MgEuCsSe3 [Cmcm, No. 63] | r2SCAN+rVV10 | magnetic moment 0.00 Bohr magnetons per atom